Computed values

Formula & Space group & Case & Method & Remark & Result \\
\hline
Ti2Ir3CuSi4 & P-4m2 & - & OFR2 & - & density of states N(E) averaged over approximately EF ± 0.2 eV 0.651 states/eV per atom \\
WRh3 & P6_3/mmc & (10-10) face, 9.4 Å film & r2SCAN & - & density of states N(E) averaged over approximately EF ± 0.2 eV 0.921 states/eV per atom \\
TaNbGe & Fmmm & -2% uniaxial strain along [001] & r2SCAN+D3(BJ)+SOC & - & density of states N(E) averaged over approximately EF ± 0.2 eV 0.529 states/eV per atom; strain energy 5.927 meV atom⁻¹; axial stress under uniaxial loading (tensile positive) -5.897 GPa \\
V3Mo3Si2 & R32 & +3.6% shear strain between [1-100] and [0001] & HSE06 & - & density of states N(E) averaged over approximately EF ± 0.2 eV 0.281 states/eV per atom; strain energy 8.287 meV atom⁻¹; shear component of the stress tensor 5.441 GPa \\
VMo & Fd-3m & - & PBEsol+SOC & - & density of states N(E) averaged over approximately EF ± 0.2 eV 0.792 states/eV per atom; mean Fermi velocity ⟨vF⟩ 5.584 10⁵ m/s \\
Sc2HfRh2 & P-3m1 & - & SCAN & - & density of states N(E) averaged over approximately EF ± 0.2 eV 0.580 states/eV per atom \\
NaCl-type neptunium arsenide & - & (001) face, 14.3 Å film & r2SCAN & doubtful: the cell isn't fully relaxed & density of states N(E) averaged over approximately EF ± 0.2 eV 0.819 states/eV per atom; electron spin polarization in an energy window around EF 84.73 %; maximum site-projected spin moment 3.659 Bohr magnetons \\
HfNbCr4 & F-43m & -1.5% biaxial strain in the (110) plane & v2-sregTM & - & density of states N(E) averaged over approximately EF ± 0.2 eV 0.610 states/eV per atom \\